Computed values

Q: What does PET-OMAD-S (machine-learned potential) give for YTlSe2 in P6_3/mmc (remark: without LO-TO splitting)?
A: The top zone-centre optical mode is 225 cm-1.

Task: estimate the DD-RSH-CAM result for a N atom occupying a S lattice site (NS) in Ag2MgSiS4 in I-4 (remark: further charges may be stable).
Answer: ε(+/0) − E_v 0.36 eV, E_c − ε(+/0) 3.27 eV, ε(0/−) − E_v 1.07 eV and E_c − ε(0/−) 2.56 eV

Q: What does hybrid DFT (HSE06) give for ordered Sr0.25Ca0.75Te in Cmmm?
A: The computed minimum direct energy gap is 2.31 eV, the computed band-gap energy (incl. SOC) is 2.01 eV and the computed min. direct gap (incl. SOC) is 2.01 eV.

Q: What does DFT (r2SCAN) give for W3NbC2N2 in Pmm2 (cell parameters taken from Ta3NbC2N2)?
A: The mean density of states in a window of roughly ±0.2 eV centred on E_F is 0.287 states/eV per atom.

Task: estimate the r2SCAN+U result for Cs2RbCu2F7 in I4/mmm.
Answer: Rb quadrupolar coupling constant C_Q (absolute value) 1.05 MHz, highest nuclear quadrupole resonance frequency of rubidium 0.527 MHz, electric field gradient (EFG) V_zz at copper nuclei 28.6 ×10²¹ V/m², asymmetry parameter η of the Cu EFG tensor 0.00, Cu quadrupolar coupling constant C_Q (absolute value) 152 MHz and highest nuclear quadrupole resonance frequency of copper 76.0 MHz

Q: What does r2SCAN+rVV10 give for As2Cl(4 0 -1) in C2/m?
A: The γ_surf is 0.18 J/m^2.

Q: What does r2SCAN+rVV10 give for the (110) surface of RbInS2 in C2/c (ending in In over 2 S and S)?
A: The occupied surface-state level above the bulk VBM is 0.61 eV and the direction-averaged surface stress (tensile positive) is -0.1 N/m.

Task: estimate the DFT (r2SCAN) result for delta-AuSn in P63/mmc.
Answer: elastic stiffness constant C11 108 GPa, elastic stiffness constant C12 80.1 GPa, elastic stiffness constant C13 60.3 GPa, elastic stiffness constant C33 158 GPa and elastic stiffness constant C44 27.4 GPa